DFT results

formula	symmetry	case	functional	mean in-plane tensile surface stress [N/m]
SrBi3	Pm-3m	(110) surface, ending in half a plane of SrBi over 2 Bi	r2SCAN+rVV10	0.7